First-principles data

Crystal, Space group, System, Method, Remark, Result
Ir2NiRh, I-4m2, -, DFT (r2SCAN), -, single-crystal elastic constant C11 444 GPa; single-crystal elastic constant C12 221 GPa; single-crystal elastic constant C13 227 GPa; single-crystal elastic constant C33 493 GPa; single-crystal elastic constant C44 204 GPa; single-crystal elastic constant C66 198 GPa
Ba2Ge2Te5, Pna2_1, "N incorporated on the Te sublattice, at (0.06, 0.68, 0.95) on Wyckoff site 4a, growth optimized to form this defect", r2SCAN+rVV10 with HSE06 band edges, -, midgap formation energy 2.55 eV
Li4PTe, P-1, -, r2SCAN shifted to the HSE06 gap, -, calculated absorption edge offset above E_g 0.09 eV; energy at which direct absorption first reaches 10 per micrometre 2.60 eV; direct optical absorption coefficient α at λ = 589 nm 0.00 per μm; theoretical maximum power conversion efficiency of a 0.5 μm thick solar cell from direct absorption 13.1 %
BN4PSi, R3, -, DFT (r2SCAN), -, average longitudinal optical (LO) phonon energy 118 meV
F3ORbV, Pbam, -, r2SCAN+U, -, hull distance 3 meV/atom; crystal density 3.59 g cm⁻³
BaO2Se2SrZn2, P3m1, -, hybrid DFT (HSE06), -, calculated minimum direct band gap 3.14 eV; calculated energy gap including spin-orbit interaction 3.01 eV; calculated SOC-corrected minimum direct gap 3.01 eV
CoMnSi4, P4/mmm, -, hybrid DFT (HSE06), -, lowest zone-centre optic mode frequency (negative when imaginary) 107.7 cm⁻¹
GeO6Se2, Pa-3, N incorporated on the O sublattice, r2SCAN with HSE06 band edges, -, (+3/+2) CTL below the CBM 4.31 eV; (0/-1) CTL above the VBM 2.58 eV; (0/-1) CTL below the CBM 2.51 eV
AsGa4P2Sb, P3m1, same cell size and shape as Al4P2AsSb, PET-OMat-S (machine-learned potential), -, lowest zone-centre optic mode frequency (negative when imaginary) 36.29 cm⁻¹
O3PtSr, Pnma, -, DFT (r2SCAN), -, density-of-states mass of conduction electrons 8.0 mₑ; effective DOS N_c (T = 300 K) 5.7e+20 cm^-3; energy separation to the next conduction band 0.00 eV; hole effective mass m_p* 2.7 mₑ; m_h* (DOS) 2.9 mₑ; effective valence band density of states (300 K) 1.2e+20 cm^-3
K2LiNp2S6, C2/m, -, r2SCAN+rVV10 shifted to the HSE06 gap, -, long-wavelength index of refraction 2.70; high-frequency dielectric constant ε_∞ 7.29; index of refraction n for 589 nm light 2.57; double refraction at long wavelengths 1.070; double refraction for 589 nm light 0.397; energy at which direct absorption first reaches 1 per micrometre 0.99 eV
PZT 20/80 (Pb5ZrTi4O15), Cmm2, "Pb monovacancy, on the 2a site, fractional coordinates 0, 0, 0", r2SCAN with HSE06 band edges, -, (0/-2) CTL above the VBM 0.12 eV; (0/-2) CTL below the CBM 3.08 eV
CuMg2InS4, I-42m, electrons, HSE06+SOC, -, maximum PF/τ at room temperature 2.0 ×10¹⁰ W/(m K² s); maximum PF/τ at 600 K 5.3 ×10¹⁰ W/(m K² s); maximum PF/τ at 900 K 9.4 ×10¹⁰ W/(m K² s)
C24H28Nd2O26, P-1, -, r2SCAN+rVV10, -, average partial charge on neodymium by Bader partitioning 2.35 e; average partial charge on hydrogen by Bader partitioning 0.52 e; average partial charge on carbon by Bader partitioning 0.56 e; average partial charge on oxygen by Bader partitioning -1.26 e
LaSnF7, P21/c, holes, HSE06+SOC, "The holes are so heavy that they may hop rather than move in bands, which the calculation assumes", maximum PF/τ at room temperature 4.1 ×10¹⁰ W/(m K² s); maximum PF/τ at 600 K 4.1 ×10¹⁰ W/(m K² s); maximum PF/τ at 900 K 5.0 ×10¹⁰ W/(m K² s)
As2BaMgSr, Cmc2_1, -, r2SCAN+SOC, -, "intrinsic charge-carrier density (n_i, 600 K) 2.9e+14 cm^-3; intrinsic charge-carrier density (n_i, 900 K) 3.3e+16 cm^-3"